Computed values

| Compound | Symmetry | Theory | Remark | Result |
|---|---|---|---|---|
| rhombohedral ordered ZnGe0.5Sn0.5O3 | R3 | rigid-ion Morse (force field) | - | cell volume (hexagonal axes, 30 atoms) 313.5 Å³ |
| orthorhombic Sc3Te | Cmcm | HISS+SOC | - | cell volume (16 atoms) 378.6 Å³; volume per atom 23.66 Å³ |
| Sr2IrGa | R3m | rev-vdW-DF2 | - | cell volume (hexagonal axes, Z = 3) 385.6 Å³; volume per atom 32.13 Å³ |
| NbNiGe | F-43m | MACE-MPA-0 (machine-learned potential) | - | cell volume 189.2 Å³; number of atoms in the cell 12 |
| monoclinic Pd3NiGe4 | Pm | DFT (r2SCAN) | - | cell volume (Z = 1) 123.6 Å³ |
| tetragonal Cu4PtRh | P4/mmm | DFT (r2SCAN) | - | cell volume 75.58 Å³; number of formula units Z 1 |
| trigonal Ga9ScLa2 | P-3m1 | DFT-PBEsol | - | cell volume (Z = 1) 237.2 Å³ |
| monoclinic C10H12O4 | P21 | r2SCAN+rVV10 | - | cell volume 439.4 Å³; number of atoms in the cell 52; volume per atom 8.450 Å³ |
| CSi3 | Cmcm | PET-OMAD-S (machine-learned potential) | - | cell volume 236.2 Å³; number of formula units Z 4 |
| cubic Co2SiGe3 | Pn-3m | DFT-PBEsol | - | cell volume 168.3 Å³; number of formula units Z 2 |
| LaCuOS | P4/nmm | WC | - | cell volume (8 atoms) 131.2 Å³ |
| monoclinic BiGeS4 | C2/m | r2SCAN+rVV10 | - | cell volume 560.2 Å³; number of atoms in the cell 24 |
| CrCo2 | I4/mmm | MEAM (force field) | - | cell volume 67.28 Å³; number of atoms in the cell 6 |
| cubic Cu12PtNi3 | Im-3m | DFT-PBEsol | - | cell volume 365.0 Å³; number of formula units Z 2; volume per atom 11.41 Å³ |
| rhombohedral AgLiF2 | R-3m | RPBE | - | cell volume (hexagonal axes, 12 atoms) 164.7 Å³ |
| orthorhombic NiPt2Fe3Mn2 | Pmm2 | DFT-PBEsol | not the ground state | cell volume 100.4 Å³; number of formula units Z 1; volume per atom 12.55 Å³ |
| orthorhombic AgAl | Pmmn | PET-OMAD-S (machine-learned potential) | - | cell volume 64.35 Å³; number of atoms in the cell 4 |
| trigonal GeSSe | P3m1 | PBE+D3(BJ) | - | cell volume 62.27 Å³; number of formula units Z 1 |
| tetragonal CdMgSi2As4 | I-4 | PBEsol+D3 | - | cell volume 370.1 Å³; number of formula units Z 2 |
| trigonal Ba2Na8K2O7 | P-3m1 | DFT (r2SCAN) | - | cell volume 318.1 Å³; number of atoms in the cell 19 |
| La3B2C2As2 | C2/m | MACE-MPA-0 (machine-learned potential) | - | cell volume 366.1 Å³; number of formula units Z 2 |
| orthorhombic ZnCu2O2 | Pna21 | DFT (r2SCAN) | - | cell volume (Z = 4) 240.8 Å³ |
| anatase-type tin dioxide | I41/amd | rigid-ion Morse (force field) | - | cell volume 158.7 Å³; number of atoms in the cell 12 |
| rhombohedral AlLuY2O6 | R-3 | DFT (r2SCAN) | - | cell volume (hexagonal axes) 362.5 Å³; number of formula units Z 3 |
| monoclinic Mg3LiKO4 | Cm | HISS | - | cell volume 219.1 Å³; number of formula units Z 2 |
| hexagonal ReSiB2P3 | P63mc | DFT (r2SCAN) | - | cell volume 189.3 Å³; number of formula units Z 2 |
| hexagonal lead telluride (PbTe) | P63/mmc | MACE-MPA-0 (machine-learned potential) | - | cell volume (4 atoms) 178.0 Å³; volume per atom 44.51 Å³ |
| D023-Ga3Zr | - | DFT (r2SCAN) | - | cell volume 272.6 Å³; number of atoms in the cell 16 |
| rhombohedral ordered Ga0.5Al0.5P | R3m | GFN1-xTB (tight binding) | - | cell volume (hexagonal axes) 262.9 Å³; number of atoms in the cell 12 |
| orthorhombic Cu10MgSr | Pmmm | DFT (r2SCAN) | - | cell volume 175.0 Å³; number of formula units Z 1; volume per atom 14.58 Å³ |
| BaCdSn2 | Amm2 | DFT-PBEsol | - | cell volume 264.7 Å³; number of atoms in the cell 8 |
| trigonal Zn3HgS2Te2 | P3m1 | hybrid DFT (HSE06) | - | cell volume 206.3 Å³; number of formula units Z 1 |